Simulation summary

Formula; Symmetry; Functional; Result
BaPtZn2; Cmcm; DFT-r2SCAN; "electron occupation of the 5p subshell per barium atom 6.0; Ba 5p-band center vs. EF (occupied states) -13.93 eV; electron occupation of the 5d subshell per platinum atom 9.5; Pt 5d-band center vs. EF (occupied states) -3.26 eV; electron occupation of the 3d subshell per zinc atom 10; Zn 3d-band center vs. EF (occupied states) -7.33 eV"
MgIn3Bi; P-1; r2SCAN+rVV10; "electron occupation of the 6p subshell per bismuth atom 3.3; Bi 6p-band center vs. EF (occupied states) -2.83 eV"